{"formula": "C24H56BiI9N4", "sg": "#2", "case": "+1.5% uniaxial strain along [010]", "xc": "DFT-PBEsol", "remark": "doubtful", "effective mass of electrons [mₑ]": 4.00}
{"formula": "CsVS2", "sg": "#15", "xc": "MS-PBEl", "max. atomic spin moment ms [μB]": 0.000}